{"formula": "hexagonal MgAl2B6", "sg": "P6/mmm", "xc": "rSCAN", "volume of the unit cell (Z = 1) [Å³]": 77.51}
{"formula": "Li2Fe12P7", "sg": "P-6", "xc": "r2SCAN meta-GGA", "unit cell volume (Z = 1) [Å³]": 251.8}
{"formula": "K6H4O", "sg": "R-3c", "xc": "r2SCAN+rVV10", "unit cell volume (hexagonal axes) [Å³]": 1529, "number of formula units Z": 6}
{"formula": "tetragonal Sc2Ti2Ni7Pd5", "sg": "I-42m", "xc": "DFT (PBEsol)", "unit-cell volume (Z = 2) [Å³]": 418.9, "volume per atom [Å³]": 13.09}
{"formula": "cubic Y3ScNi4Bi4", "sg": "P-43m", "xc": "DFT (PBEsol)", "cell volume (Z = 1) [Å³]": 254.8, "volume per atom [Å³]": 21.23}
{"formula": "tetragonal CrV3", "sg": "P4/nmm", "xc": "DFT (PBEsol)", "conventional cell volume (Z = 2) [Å³]": 99.49}
{"formula": "Ge2Si", "sg": "P3m1", "xc": "PET-OMat-S (machine-learned potential)", "volume of the unit cell (12 atoms) [Å³]": 270.9}
{"formula": "monoclinic K2BiCl6", "sg": "P21/c", "xc": "r2SCAN meta-GGA", "unit cell volume (18 atoms) [Å³]": 552.4, "volume per atom [Å³]": 30.69}
{"formula": "orthorhombic HfPt3Pd4", "sg": "Immm", "xc": "SevenNet-l3i5 (machine-learned potential)", "cell volume (Z = 2) [Å³]": 255.3}
{"formula": "triclinic BaAgAuSiTe3Se", "sg": "P1", "xc": "DFT (PBEsol)", "unit cell volume [Å³]": 236.1, "number of atoms in the cell": 8, "volume per atom [Å³]": 29.52}
{"formula": "Nb3Mo3Si2", "sg": "R32", "xc": "r2SCAN meta-GGA", "cell volume V (hexagonal axes) [Å³]": 371.9, "number of atoms in the cell": 24}
{"formula": "rhombohedral GeHfO3", "sg": "R3m", "xc": "DFT (PBEsol)", "unit cell volume (hexagonal axes) [Å³]": 209.2, "number of atoms in the cell": 15, "volume per atom [Å³]": 13.95}
{"formula": "orthorhombic Ta6MoRh", "sg": "Cmmm", "xc": "SevenNet-l3i5 (machine-learned potential)", "volume of the unit cell [Å³]": 279.6, "number of formula units Z": 2}
{"formula": "GeTa4Te4", "sg": "Ibam", "xc": "r2SCAN+rVV10", "unit-cell volume (Z = 4) [Å³]": 963.4}
{"formula": "monoclinic NaBaInP2", "sg": "P21/c", "xc": "DFT (PBE)", "unit-cell volume (20 atoms) [Å³]": 550.0}
{"formula": "tetragonal Lu3Si2N3O4", "sg": "I-4m2", "xc": "r2SCAN meta-GGA", "cell volume V (24 atoms) [Å³]": 242.8}
{"formula": "rhombohedral MoMn", "sg": "R-3m", "xc": "SevenNet-l3i5 (machine-learned potential)", "remark": "not the ground state", "volume of the unit cell (hexagonal axes) [Å³]": 83.37, "number of atoms in the cell": 6}
{"formula": "monoclinic Pd2CoNiGe2Si2", "sg": "Pm", "xc": "DFT (PBE)", "unit cell volume (Z = 1) [Å³]": 114.5}
{"formula": "hexagonal ordered Hf0.5Zr0.5B2", "sg": "P6/mmm", "xc": "TM", "unit-cell volume (6 atoms) [Å³]": 59.57}
{"formula": "orthorhombic TlCdCl3", "sg": "Pnma", "xc": "r2SCAN+rVV10", "unit-cell volume [Å³]": 514.4, "number of atoms in the cell": 20}
{"formula": "rhombohedral Li4MgP2", "sg": "R3m", "xc": "LAK", "conventional cell volume (hexagonal axes, Z = 3) [Å³]": 316.9}
{"formula": "Nd2O3", "sg": "Ia-3", "xc": "r2SCAN meta-GGA", "cell volume (80 atoms) [Å³]": 1382}
{"formula": "tetragonal GaAl4P5", "sg": "I-4m2", "xc": "GFN1-xTB (tight binding)", "cell volume V [Å³]": 432.8, "number of formula units Z": 2}
{"formula": "monoclinic BePbS2", "sg": "C2/m", "xc": "DFT (PBEsol)", "cell volume V (24 atoms) [Å³]": 491.6, "volume per atom [Å³]": 20.48}
{"formula": "trigonal CaPdSeO6", "sg": "P312", "xc": "r2SCAN meta-GGA", "unit-cell volume (Z = 1) [Å³]": 108.7, "volume per atom [Å³]": 12.08}
{"formula": "tetragonal SrRu2SiGe", "sg": "I4mm", "xc": "AM05", "volume of the unit cell [Å³]": 182.4, "number of formula units Z": 2, "volume per atom [Å³]": 18.24}
{"formula": "orthorhombic LiYTe5", "sg": "Cmcm", "xc": "r2SCAN meta-GGA", "unit cell volume (Z = 4) [Å³]": 1011, "volume per atom [Å³]": 36.12}
{"formula": "B2 FeCo", "sg": "Pm-3m", "xc": "r2SCAN meta-GGA", "unit cell volume (Z = 1) [Å³]": 22.80}
{"formula": "triclinic Lu15MgTi7TaO40", "sg": "P1", "xc": "r2SCANh", "unit cell volume (Z = 1) [Å³]": 884.5, "volume per atom [Å³]": 13.82}
{"formula": "La3Pd4Ga4", "sg": "Immm", "xc": "HSE06 hybrid DFT", "conventional cell volume [Å³]": 474.6, "number of formula units Z": 2, "volume per atom [Å³]": 21.57}
{"formula": "MgCoGe2O6", "sg": "C2/c", "xc": "r2SCAN+U", "unit cell volume [Å³]": 439.2, "number of formula units Z": 4, "volume per atom [Å³]": 10.98}
{"formula": "Cs2HfZr3O9", "sg": "R3m", "xc": "r2SCAN meta-GGA", "unit cell volume (hexagonal axes, 45 atoms) [Å³]": 712.4}